First-principles data

r2SCAN predicts that CaPd12 (space group P6/mmm) has a 4d-projected electron count per Pd site in the occupied bands of 9.3 and a band center ε_4d − E_F of occupied Pd states of -2.42 eV.